Calculated properties

1. Fe8 Ni1 Ru1 [No. 156]: DFT (r2SCAN) cell volume V (Z = 1) 122.4 Å³
2. Hg1 S2 Ti1 [No. 166]: DFT (r2SCAN) cell volume V (hexagonal axes, 12 atoms) 276.4 Å³
3. Ga1 O6 V12 [No. 148]: DFT (PBEsol) cell volume V (hexagonal axes) 590.5 Å³, number of formula units Z 3, volume per atom 10.36 Å³
4. In6Te2Se3S [Cm]: PBE+D3(BJ) cell volume V 734.5 Å³, number of atoms in the cell 24